Calculated properties

1. α-Ti (P63/mmc), +0.5% uniaxial strain along [1-100]: LDA lowest optical phonon frequency at Γ (imaginary shown as negative) 107.0 cm^-1
2. PtMo₂Ta (P4₂/mmc): PET-MAD-S 1.6 (machine-learned potential) lowest optical phonon frequency at Γ (imaginary shown as negative) 38.23 cm^-1